CaMnO2 [Fd-3m] | r2SCAN+rVV10 | total magnetic moment: 0.00 μB/formula unit
Li3CuO3 [P42/mnm] | r2SCANh | total magnetic moment: 0.00 μB/formula unit
As₂BaMn [Pmm2] | r²SCAN | total magnetic moment: 0.00 μB/formula unit
ZnAl2P2S [Cmc21] | HSEsol | total magnetic moment: 0.00 μB/formula unit
B₆Ni₂₀Pa₃ [Fm3̄m] | r²SCAN | total magnetic moment: 0.00 μB/formula unit
Mg₄STe₃ [Pmm2] | r2SCAN+rVV10 | total magnetic moment: 0.00 μB/formula unit
Cl₄CrV [C2/c] | r2SCAN+U | total magnetic moment: 0.00 μB/formula unit
Hf₄La₃O₂₄RbSb₂Te₂ [P1] | r²SCAN | total magnetic moment: 0.00 μB/formula unit
KV5S8 [Cm] | r²SCAN | total magnetic moment: 2.00 μB/formula unit
hexagonal Fe₃Ge | r2SCAN+SOC | total magnetic moment: 7.29 μB/formula unit
W3Mo3Ge2Si10 [Cmmm] | r²SCAN | total magnetic moment: 0.00 μB/formula unit
AgMnZn₆ [P4/mmm] | r²SCAN | total magnetic moment: 3.48 μB/formula unit
As₂CsCuK₂Rb [R3m] | HSE06 (remark: another spin order may be lower) | total magnetic moment: 1.00 μB/formula unit
As₂Pb₃ [R3̄m] | rev-vdW-DF2 | total magnetic moment: 0.00 μB/formula unit
Ga₄K₂Na₆Ni₃ [P3̄m1] | r2SCAN+rVV10 | total magnetic moment: 0.00 μB/formula unit
CoSbTe [Pmn2₁] | r2SCAN+rVV10 | total magnetic moment: 0.00 μB/formula unit
triiron aluminide [Fm3̄m] | r2SCAN+SOC | total magnetic moment: 7.49 μB/formula unit
Li2HgSiSe4 [I-42m] | r2SCANh | total magnetic moment: 0.00 μB/formula unit
Al₄NiZn [P4/nbm] | r²SCAN | total magnetic moment: 0.00 μB/formula unit
CaCu3Ti4O12 [Im-3] | r2SCAN+U | total magnetic moment: 0.00 μB/formula unit
Cd₃Cs₂Te₄ [Pnma] | r2SCAN+rVV10 | total magnetic moment: 0.00 μB/formula unit
AsCuHf₂ [P2₁/m] | r2SCAN+rVV10 | total magnetic moment: 0.00 μB/formula unit
Co5Se8 [F-43m] | r²SCAN | total magnetic moment: 1.28 μB/formula unit
Cu₂EuSi₂ [I4/mmm] | PBEsol (remark: other calculations of this phase find no net moment) | total magnetic moment: 6.68 μB/formula unit
chromic fluoride [I4₁32] | r2SCAN+U | total magnetic moment: 3.0 μB/formula unit
Eu2GeS4 [P21/m] | r²SCAN | total magnetic moment: 14.0 μB/formula unit
BaGaGe [P6₃/mmc] | r2SCAN+rVV10 | total magnetic moment: 0.00 μB/formula unit
Br₅InSn₂ [I4/mcm] | r2SCAN+rVV10 | total magnetic moment: 0.00 μB/formula unit
Al₃Co₈Fe₄Si [R3̄m] | r²SCAN | total magnetic moment: 21.00 μB/formula unit
Br₃I₃Na [Cm] | r2SCAN+rVV10 | total magnetic moment: 0.00 μB/formula unit
C₁₀N₂₀Sr₄Zr₃ [P222₁] | r²SCAN | total magnetic moment: 0.00 μB/formula unit
alpha-lithium boronitride | HSE06 | total magnetic moment: 0.00 μB/formula unit